AgBi4F13 in I-4, Bi vacancy by r2SCAN with HSE06 band edges (remark: further charges may be stable) -> zero phonon line (electron capture at charge -2) 3.82 eV, relaxation energy (electron capture at charge -2) 1.49 eV, mean phonon energy (electron capture at charge -2) 41 meV, classical barrier to nonradiative capture (electron capture at charge -2) 0.90 eV, emission peak if radiative (electron capture at charge -2) 2.32 eV, emission width at 300 K (electron capture at charge -2) 0.72 eV